Crystal  Space group  Theory  Remark  Result
Sc2FeRuIn2  Amm2  optB86b-vdW  -  conventional cell volume 210.7 Å³; number of atoms in the cell 12
CaZnMn4Se8  F-43m  MACE-MPA-0 (machine-learned potential)  not the ground state  conventional cell volume (56 atoms) 1327 Å³
SrAuCuSi$_2$  No. 119  PET-OMAD-S (machine-learned potential)  -  conventional cell volume (Z = 2) 180.8 Å³; volume per atom 18.08 Å³
Bi$_3$InO  No. 221  PBEsol  -  conventional cell volume 122.6 Å³; number of formula units Z 1; volume per atom 24.52 Å³
Mg3Zn5O8  Pm  PBE  -  conventional cell volume 196.3 Å³; number of atoms in the cell 16
La$_3$Li$_3$Sb$_4$  No. 220  r2SCAN  -  conventional cell volume (Z = 4) 1020 Å³; volume per atom 25.51 Å³
Mg$_2$ZnHgSSe$_3$  No. 6  r2SCAN  -  conventional cell volume 201.6 Å³; number of formula units Z 1; volume per atom 25.20 Å³
ThCr2Si2-type PrNi$_2$As$_2$  -  r2SCAN  -  conventional cell volume 168.7 Å³; number of atoms in the cell 10; volume per atom 16.87 Å³